First-principles data

formula, symmetry, system, theory, computed lowest direct band-gap energy E_dir [eV]
Mg2CdZnO4, P3m1, +1.2% biaxial strain in the (0001) plane, vdW-DF-cx, 0.824
SrAg₂SiSe₄, "I4̄2m, tetragonal", -, r2SCAN+rVV10, 1.153
Be₄IrIn, "F4̄3m, cubic", -, B3PW91, 1.643
ZnIr2S4, Fd-3m, on the lattice of ZnIr2Se4, hybrid DFT (HSE06), 2.027
cubic perovskite SrSiO₃, -, uniaxial strain ε = +3% along [110], LC-ωPBE, 10.77